{"compound": "Ta₂RhAl₃", "space_group": "No. 194", "system": "substitutional vanadium impurity at the Ta site, substitution level 1/12", "method": "DFT (r2SCAN)", "unit cell dimension a [Å]": 5.141, "c-axis lattice parameter [Å]": 7.933, "mean dopant–neighbour distance over the 16 closest atoms [Å]": 2.980, "relative change in volume per atom [%]": -0.510}